DFT results

[PBEsol] orthorhombic AuCu3 (Pmmm, #47): cell volume V (4 atoms) = 51.36 Å³, volume per atom = 12.84 Å³
[r²SCAN] cubic LaNiBi (F-43m, #216): cell volume V = 301.5 Å³, number of formula units Z = 4, volume per atom = 25.13 Å³
[EAM (force field)] trigonal PtNi (P-3m1, #164): cell volume V (Z = 2) = 51.52 Å³
[r²SCAN] triclinic BaZrNbSe5 (P-1, #2): cell volume V (64 atoms) = 1874 Å³
[r²SCAN] LaRuGe3 (I4mm): cell volume V = 199.4 Å³, number of atoms in the cell = 10, volume per atom = 19.94 Å³
[LDA] monoclinic K2HSCl (P21/m, #11): cell volume V (10 atoms) = 236.6 Å³
[PBEsol] monoclinic Y2Cr2CoAl (C2/m, #12): cell volume V (Z = 2) = 196.8 Å³, volume per atom = 16.40 Å³
[PBEsol] tetragonal VCu3Zn2 (P4/mmm, #123): cell volume V = 73.33 Å³, number of atoms in the cell = 6